First-principles data

According to PBEsol, ZrNiCuAl [P-6m2] has a formation energy from the elements of -0.51 eV atom⁻¹.
According to r2SCAN+rVV10, GdSI [Pmmn] (calculated at 300 K) has a cubic anharmonic force as a percentage of the harmonic force at classical thermal displacements of 19, a four-phonon scattering as a percentage of all scattering of heat-carrying phonons of 28 and a Wigner coherence term as a percentage of total κL of 3.